With r2SCAN, we obtain for Nb3C2S2 (P-3m1) a cell volume of 103.5 Å³, a number of atoms in the cell of 7 and a volume per atom of 14.78 Å³.
Calculations on InHfIr2 (I4/mmm) with PBEsol yield a cell volume (8 atoms) of 132.8 Å³ and a volume per atom of 16.60 Å³.
With r2SCAN+U, we obtain for Mo₂Mn₂O₉ (R-3) a volume of the unit cell (hexagonal axes) of 801.1 Å³ and a number of formula units Z of 3.
With r2SCAN, we obtain for NiO₂ (nickel(IV) oxide) (P4₂/mnm) a conventional cell volume of 52.02 Å³, a number of atoms in the cell of 6 and a volume per atom of 8.670 Å³.
With r2SCAN, we obtain for RuLiO₃ (R3c) a unit-cell volume (hexagonal axes) of 284.4 Å³, a number of atoms in the cell of 30 and a volume per atom of 9.480 Å³.
Calculations on Fe₆MnGe₆ (Immm) with MACE-MPA-0 (machine-learned potential) yield a volume of the unit cell (Z = 2) of 352.5 Å³ and a volume per atom of 13.56 Å³.
Calculations on HgZn3Se4 (P-43m) with r2SCAN+rVV10 yield a unit-cell volume of 191.6 Å³, a number of formula units Z of 1 and a volume per atom of 23.95 Å³.
Calculations on In2SnTeO8 (Cmmm) with r2SCAN+D3(BJ) yield a cell volume V of 295.1 Å³ and a number of atoms in the cell of 24.
With LAK, we obtain for IrBa (R-3m) a volume of the unit cell (hexagonal axes, 12 atoms) of 462.2 Å³.
With MACE-MPA-0 (machine-learned potential), we obtain for WCoAl (P3112) a unit cell volume (Z = 3) of 120.5 Å³.
Calculations on HgSnS₂ (R3m) with optB88-vdW yield a unit-cell volume (hexagonal axes) of 328.4 Å³, a number of atoms in the cell of 12 and a volume per atom of 27.37 Å³.
With SCAN+rVV10, we obtain for Se (P42/mnm) (remark: doubtful: the k-mesh, or the interpolation on it, may be too coarse) a volume of the unit cell of 106.8 Å³, a number of atoms in the cell of 4 and a volume per atom of 26.71 Å³.
Calculations on Ga₃AlTe₆ (R-3) with r2SCAN yield a unit cell volume (hexagonal axes) of 834.9 Å³, a number of formula units Z of 3 and a volume per atom of 27.83 Å³.
Calculations on CsCl-type AlSc with HSE06+D3 yield a volume of the unit cell of 36.06 Å³ and a number of atoms in the cell of 2.
Calculations on InPdMgSb₃ (R3m) with r2SCAN+rVV10 yield a unit cell volume (hexagonal axes) of 478.6 Å³, a number of formula units Z of 3 and a volume per atom of 26.59 Å³.
Calculations on Ga₃Au₄Zr₂ (C2/m) with PET-MAD-S 1.6 (machine-learned potential) yield a cell volume of 331.4 Å³ and a number of atoms in the cell of 18.